crystal & symmetry & method & remark & result \\
\hline
BiInAg & Immm & LDA & - & unit-cell volume (Z = 4) 284.1 Å³ \\
Cd3SeTe2 & Immm & PET-OMAD-S (machine-learned potential) & - & unit-cell volume 306.0 Å³; number of formula units Z 2; volume per atom 25.50 Å³ \\
half-Heusler SnPtTi & - & r2SCAN & - & unit-cell volume (12 atoms) 237.0 Å³ \\
MgCm2VO6 & C2/m & r2SCAN+U & - & unit-cell volume 232.0 Å³; number of atoms in the cell 20 \\
PtLi2H & R-3m & r2SCAN & - & unit-cell volume (hexagonal axes, 12 atoms) 128.3 Å³ \\
CaB2O4 & P63 & LDA & - & unit-cell volume (56 atoms) 482.7 Å³ \\
CdZnTe2 & P63mc & Stillinger-Weber (force field) & - & unit-cell volume 248.1 Å³; number of formula units Z 2 \\
TiOCl & Pmmn & rev-vdW-DF2 & - & unit-cell volume (Z = 2) 97.14 Å³; volume per atom 16.19 Å³ \\
KTiO4B & P3c1 & r2SCAN & - & unit-cell volume 183.0 Å³; number of formula units Z 2 \\
PdCo3C & Pm-3m & MACE-MPA-0 (machine-learned potential) & - & unit-cell volume (Z = 1) 53.14 Å³ \\
Ga3Al3N4P2 & Cm & PET-OMat-S (machine-learned potential) & - & unit-cell volume 332.3 Å³; number of formula units Z 2 \\
Ag3SeO4F & P-43m & SevenNet-0 (machine-learned potential) & - & unit-cell volume 142.4 Å³; number of atoms in the cell 9 \\
Ga6MgY & P4/mmm & r2SCAN & - & unit-cell volume 147.0 Å³; number of atoms in the cell 8; volume per atom 18.38 Å³ \\
MnCu2GeO4 & Pc & PBE+U & - & unit-cell volume (16 atoms) 226.7 Å³ \\
AlLiO2 & P63/mmc & CHGNet 0.3.0 (machine-learned potential) & - & unit-cell volume (Z = 2) 80.92 Å³; volume per atom 10.11 Å³ \\
C4Te6 & P21/c & HSE06+D3(BJ) & doubtful: it relaxed to a cell whose proportions differ from the given one's by over 8% & unit-cell volume (Z = 2) 491.3 Å³ \\
CsInClBr & P4mm & MACE-MPA-0 (machine-learned potential) & - & unit-cell volume 142.0 Å³; number of formula units Z 1 \\
MgRh3Ca2 & R-3m & HSE06 & - & unit-cell volume (hexagonal axes) 332.8 Å³; number of atoms in the cell 18; volume per atom 18.49 Å³ \\
La8P3NS3 & R-3m & r2SCAN & - & unit-cell volume (hexagonal axes, Z = 3) 1233 Å³ \\
BaTi2P2 & I4/mmm & SOGGA11 & - & unit-cell volume 231.9 Å³; number of atoms in the cell 10 \\
SnCdS2 & P4/mmm & HSEsol & - & unit-cell volume (4 atoms) 85.86 Å³ \\
chalcopyrite GaCuSe2 & - & SevenNet-0 (machine-learned potential) & - & unit-cell volume 361.8 Å³; number of atoms in the cell 16 \\
ordered ZnS0.25Se0.5Te0.25 & Ama2 & PBE & - & unit-cell volume 771.2 Å³; number of atoms in the cell 32; volume per atom 24.10 Å³ \\
Zr2Ba2Ge3O12 & R-3 & PBEsol & - & unit-cell volume (hexagonal axes, 57 atoms) 690.2 Å³ \\